Calculated properties

At the AMSET without the carriers' screening of phonons (r²SCAN's bands fitted to HSE06's, with spin-orbit coupling) level, triclinic Sc1 Se1 Te1 in P-1 (temperature: 600, bands: hse06, carriers: electrons, doping: 19) shows a S (AMSET, n_e = 10¹⁹ cm⁻³, T = 600 K) of -409 μV/K, an AMSET power factor at 600 K and optimal electron doping of 49.7 μW/(cm K²), a maximum n-type power factor along the best axis at 600 K (AMSET) of 145.6 μW/(cm K²), an AMSET n-type PF_best/PF_worst at 600 K and the optimal doping for the best axis of 139.5 and a peak n-type ZT at 600 K with an assumed lattice thermal conductivity of 1.50.